Within r2SCAN + spin-orbit coupling, electrons in Ca2Bi in I4/mmm (remark: The undoped crystal's own electrons and holes change the coefficient by 10 μV/K or more up to 10¹⁹ per cm³ at 300 K, up to 10²⁰ at 600 K and up to 10²⁰ at 900 K, and the second set's often at heavier doping and lower temperature too. Those values hang on the gap, and on giving electrons and holes the same relaxation time. r2SCAN usually makes a gap too narrow. HSE06 gives these bands a gap of 0.44 eV) is found to have a Seebeck coefficient α for a doping density of 1e+18/cm³ at 300 K of -98 μV K⁻¹, a Seebeck coefficient α for a doping density of 1e+19/cm³ at 300 K of -222 μV K⁻¹, a Seebeck coefficient α for a doping density of 1e+20/cm³ at 300 K of -139 μV K⁻¹ and a Seebeck coefficient α for a doping density of 1e+21/cm³ at 300 K of -23 μV K⁻¹.
Within r2SCAN+rVV10, C9H10Br3NO in P-1 is found to have a C 2p PDOS per atom integrated over occupied states of 2.6, a C 2p-band center vs. VBM (occupied states) of -4.77 eV, a H 1s PDOS per atom integrated over occupied states of 0.7, a H 1s-band center vs. VBM (occupied states) of -5.09 eV, an O 2p PDOS per atom integrated over occupied states of 4.7 and an O 2p-band center vs. VBM (occupied states) of -3.60 eV.